Computed values

| Compound | Space group | Method | Plasma frequency [eV] | Rms Fermi velocity [×10⁵ m/s] | Resistivity times mean free path [×10⁻¹⁶ Ω m²] | Lowest plasma frequency [eV] | Highest plasma frequency [eV] | Resistivity times mean free path along best axis [×10⁻¹⁶ Ω m²] |
|---|---|---|---|---|---|---|---|---|
| Y4PdS2 | Cmcm | r2SCAN | 2.50 | 3.43 | 28.7 | 1.52 | 3.45 | 15.9 |
| Sr6Ge5N2 | Pmmn | r2SCAN | 1.88 | 5.50 | 76.9 | 0.32 | 3.16 | 27.2 |
| Sc4Mg3Pt | P4/mmm | r2SCAN | 3.33 | 3.71 | 18.0 | 3.21 | 3.38 | 17.3 |
| Ba3LuIr2O9 | P6_3/mmc | r2SCAN | 0.66 | 1.02 | 122 | 0.62 | 0.75 | 105 |
| Ni6Zn5Ge | Immm | r2SCAN | 5.34 | 5.89 | 11.3 | 4.33 | 6.49 | 7.96 |
| BaRh2Sn2 | I4/mmm | r2SCAN | 3.45 | 5.82 | 25.6 | 3.07 | 4.12 | 22.1 |
| Ti2ZnGa3 | Cmmm | r2SCAN | 4.45 | 5.22 | 13.5 | 3.78 | 5.20 | 9.89 |
| Sr3CaAg | Cm | r2SCAN | 1.79 | 2.46 | 43.3 | 1.54 | 2.04 | 35.7 |
| Zr5IrZn4 | P4/mmm | r2SCAN | 2.85 | 3.58 | 23.3 | 1.80 | 3.24 | 18.7 |
| Sc3Mg2Al | P4/mmm | r2SCAN | 3.04 | 3.59 | 20.7 | 2.75 | 3.17 | 18.3 |
| Ta4SiSb2 | I4/mcm | r2SCAN | 3.21 | 3.53 | 18.4 | 2.58 | 4.20 | 12.1 |
| La3Rh2Zn4 | C2/m | r2SCAN | 3.57 | 4.03 | 16.8 | 2.98 | 4.20 | 12.9 |
| Ag4Zn7Ga | P-3m1 | r2SCAN | 7.70 | 11.4 | 10.2 | 7.53 | 7.78 | 9.48 |
| Rh4IrPt4 | I4/mmm | r2SCAN | 7.24 | 4.18 | 4.24 | 7.21 | 7.30 | 4.12 |
| Pt3Cu4Au2 | C2/m | r2SCAN | 4.97 | 6.34 | 13.6 | 4.53 | 5.49 | 12.0 |
| ordered Ba0.25Sr0.5Ca0.25In | R-3m | r2SCAN | 3.96 | 6.33 | 21.7 | 3.93 | 4.03 | 21.3 |